Calculated properties

We ran r2SCAN+rVV10 on HfP2O6F2 (space group P-3m1) and found that its total magnetic moment is 0.00 μB per formula unit.

We ran r2SCAN on vanadium digermanide (VGe2) (space group P6222) and found that its magnetic moment is 0.41 μB per formula unit.

We ran r2SCAN on Ti4Cd5N3 (space group P63/mmc) and found that its magnetic moment is 0.00 μB/formula unit.

When CrBi3As (space group P1) is calculated with r2SCAN+rVV10 (remark: the magnetic order is undecided), the magnetic moment is 0.00 μB per formula unit.

We ran r2SCAN+U+rVV10 on Cu2FeCl6 (space group P-1) and found that its magnetic moment per formula unit is 0.00 μB.

We ran r2SCAN on Na4In3NpS8 (space group R-3m) and found that its net magnetic moment is 4.0 μB per formula unit.

When Fr3MnCl5 (space group I4/mcm) is calculated with r2SCAN+U+rVV10, the total spin moment per formula unit is 5.00 μB.

When Li2LuYO4 (space group P4/mmm) is calculated with r2SCAN, the magnetic moment is 0.00 μB per formula unit.

When GeSe2 (space group Ibam) is calculated with r2SCAN+rVV10, the magnetic moment is 0.00 μB per formula unit.

We ran r2SCAN on LuCuSeS (space group P3m1) and found that its net moment per formula unit is 0.00 μB.

When InGaN2 (space group Pna21) is calculated with r2SCAN, the total magnetic moment per formula unit is 0.00 μ_B.

We ran PBEsol on KLaCrO4 (space group I4mm) (remark: another spin order may be lower) and found that its net magnetic moment is 2.00 μB/formula unit.